DFT results

Ba-Ag-Au compound Ba<sub>6</sub>AgAu<sub>5</sub> [#71]
functional: DFT (r2SCAN)
T<sub>lum</sub> (film thickness 10 nm): 52 %
spectral width of the indefinite-permittivity range: 0.00 eV
⟨ε<sub>2</sub>^inter⟩ (800–2500 nm): 4.3